Simulation summary

monocalcium aluminate [P2₁/c], CB electrons by r²SCAN + SOC → largest ratio of power factor to scattering time at 300 K 2.7 ×10¹⁰ W/(m K² s), largest ratio of power factor to scattering time at 600 K 7.6 ×10¹⁰ W/(m K² s), largest ratio of power factor to scattering time at 900 K 14 ×10¹⁰ W/(m K² s)
bismuth selenite [P2₁/c], CB electrons by r²SCAN + SOC → largest ratio of power factor to scattering time at 300 K 6.3 ×10¹⁰ W/(m K² s), largest ratio of power factor to scattering time at 600 K 7.3 ×10¹⁰ W/(m K² s), largest ratio of power factor to scattering time at 900 K 7.3 ×10¹⁰ W/(m K² s)
SrZrSi₃O₉ [P6̄c2], CB electrons by r²SCAN + SOC → maximum S²σ/τ at 300 K for abs(S) ≥ 100 μV/K 2.9 ×10¹⁰ W/(m K² s)
chalcopyrite silver gallium sulfide, p-type transport by HSE06 + SOC → largest ratio of power factor to scattering time at 300 K 16 ×10¹⁰ W/(m K² s), largest ratio of power factor to scattering time at 600 K 38 ×10¹⁰ W/(m K² s), largest ratio of power factor to scattering time at 900 K 51 ×10¹⁰ W/(m K² s)
Cd₂SnSiP₄ [I4̄], p-type transport by HSE06 + SOC → largest ratio of power factor to scattering time at 300 K 18 ×10¹⁰ W/(m K² s), largest ratio of power factor to scattering time at 600 K 51 ×10¹⁰ W/(m K² s), largest ratio of power factor to scattering time at 900 K 76 ×10¹⁰ W/(m K² s)
Rb3ScF6 [Fm-3m], electrons by HSE06 + SOC → maximum S²σ/τ at 900 K for abs(S) ≥ 100 μV/K 15 ×10¹⁰ W/(m K² s)
LaMoN₃ [C2/c], CB electrons by r²SCAN + SOC → largest ratio of power factor to scattering time at 300 K 15 ×10¹⁰ W/(m K² s), largest ratio of power factor to scattering time at 600 K 17 ×10¹⁰ W/(m K² s), largest ratio of power factor to scattering time at 900 K 20 ×10¹⁰ W/(m K² s)
tetragonal Rb₂KInF₆, CB electrons by HSE06 + SOC → largest ratio of power factor to scattering time at 300 K 3.1 ×10¹⁰ W/(m K² s), largest ratio of power factor to scattering time at 600 K 8.6 ×10¹⁰ W/(m K² s), largest ratio of power factor to scattering time at 900 K 15 ×10¹⁰ W/(m K² s)